Computed values

CO2 (carbon dioxide) (Pbcn) by diffusion Monte Carlo on cohesion (with LDA's fixed nodes, against r²SCAN) → change in cohesive energy on going from DFT to diffusion QMC -0.06 eV per atom